First-principles data

Q: What does DFT-PBEsol give for hafnium titanium nitride (HfTiN2) (space group R3m, rhombohedral)?
A: The θ_D from the mean sound velocity is 462.2 K.